DFT results

Within r2SCAN meta-GGA, SrBeAsF in P4/nmm is found to have a crystallographic density D_x of 4.56 g/cm3 and a cohesive energy (E_coh) of 4.43 eV per atom. RbCaSb in P4/nmm was studied in r²SCAN+rVV10, where its crystallographic density D_x equals 3.40 g/cm3 and its cohesive energy (E_coh) equals 2.94 eV per atom. Within r2SCAN meta-GGA, Ba2La2Th2O9 in C2/m is found to have a crystallographic density D_x of 6.51 g/cm3 and a cohesive energy (E_coh) of 6.83 eV per atom. barium zinc oxysulfide in Cmcm was studied in r2SCAN meta-GGA, where its crystallographic density D_x equals 5.33 g/cm3, its energy relative to competing phases equals -22 meV atom⁻¹ and its cohesive energy (E_coh) equals 4.38 eV per atom. UCoIr5Zn in P4/mmm was studied in DFT (PBE), where its crystallographic density D_x equals 18.12 g/cm3, its energy relative to competing phases equals 98 meV atom⁻¹, its cohesive energy (E_coh) equals 6.39 eV per atom and its N(E_F) equals 0.98 per eV per atom. Within r2SCAN meta-GGA, TbMo6As2S6 in R-3 is found to have a crystallographic density D_x of 6.39 g/cm3, an energy relative to competing phases of 168 meV atom⁻¹ and a N(E_F) of 0.44 per eV per atom. Within r2SCAN meta-GGA, NaLiMnO2 in P-4m2 is found to have a crystallographic density D_x of 2.97 g/cm3, an energy relative to competing phases of 93 meV atom⁻¹ and a cohesive energy (E_coh) of 4.07 eV per atom. Within r²SCAN+rVV10, NaLiBe2N2 in I4/mcm is found to have a crystallographic density D_x of 2.18 g/cm3, an energy relative to competing phases of 149 meV atom⁻¹ and a cohesive energy (E_coh) of 4.10 eV per atom. LaMgAl2 in Cmcm was studied in r2SCAN meta-GGA, where its crystallographic density D_x equals 3.82 g/cm3, its energy relative to competing phases equals 88 meV atom⁻¹, its cohesive energy (E_coh) equals 3.52 eV per atom and its N(E_F) equals 0.63 per eV per atom. Within r2SCAN meta-GGA, HgIn in R-3m is found to have a crystallographic density D_x of 10.16 g/cm3, a cohesive energy (E_coh) of 1.45 eV per atom and a N(E_F) of 0.43 per eV per atom. NbSeI in R3m was studied in r²SCAN+D4, where its crystallographic density D_x equals 6.17 g/cm3 and its energy relative to competing phases equals -33 meV atom⁻¹. Within rev-vdW-DF2, Cs2Au2Cl5 in P-1 is found to have a crystallographic density D_x of 4.75 g/cm3 and a N(E_F) of 0.054 per eV per atom.